Calculated properties

V6AuGa (Pm-3) by r2SCAN → magnetic moment 0.00 μB/formula unit
Ba2CoB2O6 (C2/m) by TASK (remark: not the ground state) → total magnetic moment 3.00 μB per formula unit
Mg2V2I3Br5 (Cm) by PBEsol+SOC (remark: not the ground state) → total spin moment 6.00 μB per formula unit
Sc3Ti3C4 (C2/m) by r2SCAN → total magnetic moment 0.00 μB per formula unit
BaZnBr4 (I41/amd, No. 141) by r²SCAN+rVV10 → total magnetic moment per formula unit 0.00 μB
CrIr5 (Cmmm, No. 65) by HSEsol → magnetic moment 1.11 μB per formula unit
Na2SrCoO4 (I-4, No. 82) by r²SCAN+rVV10 (remark: other calculations of this phase find no net moment) → magnetic moment 3.00 μB per formula unit
NiCo2In3 (P4/mmm, No. 123) by PBEsol+SOC (remark: another spin order may be lower) → magnetic moment 1.18 μB/formula unit
Cu12Si12O37 (P1, No. 1) by r²SCAN+U → total magnetic moment 0.00 μB per formula unit
Fe2Pd (P-3m1, No. 164) by HSE12 (remark: another spin order may be lower) → net magnetic moment 6.89 μB/formula unit
ScCo2 (Fd-3m, No. 227) by LDA → total spin moment 0.00 μB per formula unit
Mg16Co15PbGe16 (I-42m, No. 121) by r2SCAN (remark: the magnetic order is undecided) → net magnetisation 0.00 μB per formula unit
K3Ir4As4 (I-43m, No. 217) by r²SCAN+rVV10 → total magnetic moment per formula unit 0.00 μB
MnFePt6 (Fm-3m) by LDA (remark: not the ground state) → total magnetic moment per formula unit 8.39 μB
CdFeOS (R3m, No. 160) by PBE (remark: another spin order may be lower) → magnetic moment 3.74 μB per formula unit
Y3Fe2Au (P4/mmm, No. 123) by HSE06 (remark: another spin order may be lower) → total magnetic moment 6.45 μB per formula unit
BaNb2O6 (P4mm) by r2SCAN → total magnetic moment per formula unit 0.00 μB
C15 TaCo2 by r2SCAN → total spin moment per formula unit 3.31 μB
Na2ZrS3 (C2/m) by r2SCAN → net magnetic moment 0.00 μB per formula unit
Ta7C (C2/m) by r2SCAN → net moment per formula unit 0.00 μB
FeTi2Si2 (P4/mbm) by BEEF-vdW (remark: other calculations of this phase find no net moment) → total magnetic moment per formula unit 0.94 μB
CsGaO2 (Cmce, No. 64) by r2SCAN → total spin moment 0.00 μB per formula unit
TiTaFePt (F-43m, No. 216) by r²SCAN+rVV10 (remark: another spin order may be lower) → net magnetic moment 1.35 μB per formula unit
K2SrO2 (Ibam, No. 72) by HSE06 → magnetic moment per formula unit 0.00 μB